DFT (r2SCAN) gives orthorhombic WGe2 in Pnma, orthorhombic a Tc (μ* = 0.10) of 0.00 K and a Tc (μ* = 0.16) of 0.00 K.
PBEsol + spin-orbit coupling gives cubic YPd2Sn in Fm-3m, cubic a Tc (μ* = 0.10) of 6.0 K and a Tc (μ* = 0.16) of 4.6 K.